Simulation summary

Zr2TiAuN (space group P4/mmm) / r2SCAN meta-GGA / mean interband ε2 from 800 to 2500 nm 27
Fe3Pt (space group Cmcm) / r2SCAN meta-GGA / mean interband ε2 from 800 to 2500 nm 40
Sr2Zn4InSi3 (space group P-4m2) / r2SCAN meta-GGA / mean interband ε2 from 800 to 2500 nm 15
NiPdPtCu (space group P4mm) / r2SCAN meta-GGA / mean interband ε2 from 800 to 2500 nm 50
Sc2Rh4InGa (space group P4/mmm) / r2SCAN meta-GGA / mean interband ε2 from 800 to 2500 nm 39
TaPd6Cu5 (space group Cmmm) / r2SCAN meta-GGA / mean interband ε2 from 800 to 2500 nm 38
Ag3Au8Al2 (space group P2/m) / r2SCAN meta-GGA / mean interband ε2 from 800 to 2500 nm 41
Sc3IrZn8 (space group R3m) / r2SCAN meta-GGA / mean interband ε2 from 800 to 2500 nm 41